[HSE06] monoclinic CaCrGe₂O₆ (P2₁/c): calculated direct band gap = 2.09 eV
[HSE06] rhombohedral TlHIBr (R3m): calculated direct band gap = 4.13 eV, calculated band gap in the presence of spin-orbit coupling = 3.49 eV, calculated direct band gap with SOC = 3.73 eV
[HSE06] rhombohedral RbCo₂CrCl₈ (R3̄): calculated direct band gap = 3.01 eV
[HSE06] triclinic SrCuHg₂F₈ (P1̄): calculated direct band gap = 4.06 eV, calculated band gap in the presence of spin-orbit coupling = 3.87 eV
[HSE06] orthorhombic RbGaO₂ (Pbca): calculated direct band gap = 4.94 eV
[r²SCAN] AgIn3Sb2Te2 (Fmm2), no spin: calculated direct band gap = 0.20 eV
[GW (G0W0 from HSE06)] triclinic GeV₂O₆ (P1̄): calculated direct band gap = 2.66 eV, calculated band gap in the presence of spin-orbit coupling = 2.24 eV, energy separation between the spin-up and spin-down valence band maxima = 1.50 eV, absolute energy difference between the majority- and minority-spin CBMs = 0.55 eV, quasiparticle renormalization factor Z at the VBM = 0.75, QP weight at the CBM = 0.75
[HSE06] BaSrBiSbO6 (R3): calculated direct band gap = 3.99 eV, calculated band gap in the presence of spin-orbit coupling = 2.81 eV, calculated direct band gap with SOC = 3.70 eV
[GW (G0W0 from r2SCAN)] monoclinic indium orthoniobate (InNbO₄) (P2/c): calculated direct band gap = 5.17 eV, quasiparticle renormalization factor Z at the VBM = 0.75, QP weight at the CBM = 0.80, calculated band gap in the presence of spin-orbit coupling = 5.06 eV, calculated direct band gap with SOC = 5.17 eV
[HSE06] rhombohedral Ba₃Sb₂O₈ (R3̄m): calculated direct band gap = 4.67 eV, calculated band gap in the presence of spin-orbit coupling = 4.65 eV, calculated direct band gap with SOC = 4.65 eV
[r²SCAN] orthorhombic ordered Sc₀.₇₅In₀.₂₅N (Cmmm): calculated direct band gap = 1.16 eV
[HSE06] rhombohedral Sr₄SnO₆ (R3̄c): calculated direct band gap = 4.72 eV, calculated band gap in the presence of spin-orbit coupling = 4.69 eV